- Ni5TiO2F10 (space group P-421m): r2SCAN+U net moment 0.00 μB/formula unit
- rhombohedral Cr6PAs5 (space group R32): GGA-PBEsol (remark: another spin order may be lower) net moment 12.96 μB/formula unit
- tetragonal Cu4YP2 (space group P4_2/mnm): r²SCAN net moment 0.00 μB/formula unit
- SrBiFeTiO6 (space group Pc): r2SCAN+U net moment 0.00 μB/formula unit
- tetragonal CoTa4 (space group I4/m): r²SCAN (remark: another spin order may be lower) net moment 1.27 μB/formula unit
- BaCu2GeTe4 (space group P3121): r2SCAN+rVV10 net moment 0.00 μB/formula unit
- GdAuSTe (space group R-3m): HISS (remark: another spin order may be lower) net moment 7.0 μB/formula unit
- cubic W4H3 (space group I-43d): r²SCAN net moment 0.00 μB/formula unit
- monoclinic PaPbTl2Br8 (space group P2/m): r2SCAN+rVV10 net moment 1.00 μB/formula unit
- orthorhombic FeY2C (space group Immm): r²SCAN (remark: other calculations of this phase find no net moment) net moment 1.51 μB/formula unit
- tetragonal Sc2O2Te (space group I4/mmm): r²SCAN net moment 0.00 μB/formula unit
- monoclinic iron(III) selenide (Fe2Se3) (space group Cc): BEEF-vdW net moment 0.00 μB/formula unit
- orthorhombic PtCo3Mn4 (space group Pmmm): r²SCAN net moment 17.1 μB/formula unit
- rhombohedral MnNiO2 (space group R-3m): r2SCAN+U net moment 0.00 μB/formula unit
- tetragonal dimanganese boride (space group I4/mcm): HSE net moment 6.89 μB/formula unit
- orthorhombic sodium trisulfide (Na2S3) (space group Pnma): r2SCAN+rVV10 net moment 0.00 μB/formula unit